DFT results

| Formula | Space group | Method | Remark | Result |
|---|---|---|---|---|
| Li2SnS3 | C2/m | r²SCAN+rVV10 | - | conventional cell volume 431.8 Å³; number of atoms in the cell 24 |
| CdSnGeZnO4 | No. 6 | SCAN+rVV10 | - | conventional cell volume 112.3 Å³; number of formula units Z 1 |
| Ag | No. 166 | HSE | - | conventional cell volume (hexagonal axes) 159.5 Å³; number of atoms in the cell 9; volume per atom 17.73 Å³ |
| MgCl2 | I-42d | PET-MAD-S 1.6 (machine-learned potential) | - | conventional cell volume 358.9 Å³; number of formula units Z 4 |
| ordered Ti0.75Zr0.25Si2 | No. 8 | r²SCAN | - | conventional cell volume (24 atoms) 357.3 Å³ |
| Ni2GeAl | No. 123 | MACE-MPA-0 (machine-learned potential) | doubtful: it relaxed to a cell whose proportions differ from the given one's by over 8% | conventional cell volume 49.40 Å³; number of formula units Z 1 |
| Sc4AsS3 | No. 139 | HSE | - | conventional cell volume 291.2 Å³; number of atoms in the cell 16 |
| gamma-TiAl | No. 123 | MACE-MPA-0 (machine-learned potential) | - | conventional cell volume (2 atoms) 32.30 Å³ |
| RhAl2 intermetallic | No. 139 | BEEF-vdW | - | conventional cell volume 86.05 Å³; number of formula units Z 2; volume per atom 14.34 Å³ |
| AuCl3 | P21/c | rev-vdW-DF2 | - | conventional cell volume 421.4 Å³; number of formula units Z 4 |
| SrAuZn2In intermetallic | No. 107 | r²SCAN | - | conventional cell volume 227.4 Å³; number of atoms in the cell 10 |
| K4Ag2Au2SeS3 | Imm2 | r²SCAN | - | conventional cell volume 611.9 Å³; number of formula units Z 2; volume per atom 25.50 Å³ |